First-principles data

NbMg4CaO6 in C2/m by SevenNet-0 (machine-learned potential) -> cell volume V (Z = 2) 260.4 Å³, volume per atom 10.85 Å³